Simulation summary

At the PET-MAD-S 1.6 (machine-learned potential) level, zinc-blende GaP (F-43m) shows a unit cell volume of 161.8 Å³, a number of formula units Z of 4 and a volume per atom of 20.22 Å³.

According to PET-OMat-S (machine-learned potential), AlSb has a volume of the conventional unit cell (Z = 4) of 241.8 Å³.

At the r2SCAN meta-GGA level, CuInSnTe4 (I-4) shows a unit cell volume of 465.3 Å³ and a number of formula units Z of 2.

At the r2SCAN+rVV10 level, monoclinic C6H6N2O2S (P2_1/c, #14) shows a unit cell volume (68 atoms) of 680.7 Å³.